formula  space group  experiment  method  formation energy from the elements [eV/atom]
BiCl3  Immm  BiCl3 (phase not stated): formation enthalpy -379 kJ/mol (298 K)  r2SCAN+D4  -1.2